Calculated properties

D022 TiAl3 (space group I4/mmm) by DFT-PBEsol => unit cell volume 124.6 Å³, number of atoms in the cell 8
Nb₄Si₃ (space group I4/mmm) by DFT-PBEsol => volume of the conventional unit cell 219.8 Å³, number of formula units Z 2
Ru₆CoIr (space group Pm3̄) by DFT (r2SCAN) => unit cell volume 110.0 Å³, number of atoms in the cell 8
Co14Pt (space group P42/mnm) by DFT (r2SCAN) => unit cell volume (Z = 2) 340.5 Å³, volume per atom 11.35 Å³
GdLaRh2Hg4 (space group Cmcm) by PBE+U => unit cell volume 742.4 Å³, number of atoms in the cell 32
Sr₂Rh₃AgSb₄ (space group P4̄m2) by DFT (r2SCAN) => cell volume V (Z = 1) 229.3 Å³
KAtBr₂ (space group R3̄m) by r²SCAN+rVV10 => volume of the conventional unit cell (hexagonal axes, 12 atoms) 555.5 Å³, volume per atom 46.29 Å³
Y₅SbTe₄ (space group I4/m) by r²SCAN+rVV10 => cell volume 581.2 Å³, number of formula units Z 2, volume per atom 29.06 Å³
Sn (space group Pbam) by PET-OMAD-S (machine-learned potential) => cell volume V (16 atoms) 580.1 Å³
Fe4Se3S3 (space group R32) by DFT-PBEsol => volume of the unit cell (hexagonal axes, 30 atoms) 436.1 Å³, volume per atom 14.54 Å³
NaTaOCl4 (space group C2) by r²SCAN+rVV10 => cell volume (14 atoms) 311.5 Å³
La₃TiN₄ (space group Pmn2₁) by DFT (r2SCAN) => conventional cell volume (16 atoms) 299.0 Å³